Computed values

cubic Rh$_2$CuGe(100) in No. 225 (outermost layer half a plane of CuGe, subsurface 2 Rh) was studied in r2SCAN meta-GGA, where its outward relaxation of surface Cu atoms relative to the slab center equals 0.00 Å and its outward relaxation of surface Ge atoms relative to the slab center equals -0.31 Å.

Within PET-OMat-S (machine-learned potential), hexagonal YPdSi in No. 194 is found to have an elastic constant C$_{44}$ of 41.66 GPa, an isotropic Poisson ratio (VRH) of 0.342, a polycrystalline longitudinal sound velocity of 4.594 km/s, an isotropic aggregate V$_S$ of 2.249 km/s and a θ$_D$ from elastic constants of 277.9 K.